Calculations on monoclinic SiSeS (space group C2/m) (temperature: 300) with self-consistent phonons (a learned potential corrected by r²SCAN+rVV10, on DFT's structure as the potential relaxed it when warm) yield a minimum static SCPH frequency in the supercell at 300 K with a machine-learned potential corrected to r2SCAN of 8 cm^-1, a SCPH static frequency of the lowest cell-doubling phonon at 300 K with an r2SCAN-corrected MLIP of 8 cm^-1, a static ω(Γ) of the lowest optical branch at T = 300 K (SCPH, ML potential corrected to r2SCAN) of 54 cm^-1, a SCPH anharmonicity parameter σ at T = 300 K with an interatomic potential corrected to the r2SCAN+rVV10 level of 0.216, a F$_{vib}$(300 K, SCPH, r2SCAN-corrected MLIP) of -0.9 meV per atom and a SCPH vibrational entropy S$_{vib}$ at 300 K (r2SCAN-corrected potential) of 89.1 J/(mol K).